| formula | space group | theory | phonon contribution to the electrical resistivity at 300 K, including spin-orbit effects [μΩ-cm] | electron mean free path λ at 300 K (with SOC) [nm] |
|---|---|---|---|---|
| Ba2Pt | R-3m | phonons alone in PBEsol, at 300 K, with spin-orbit coupling | 27.14 | 15.2 |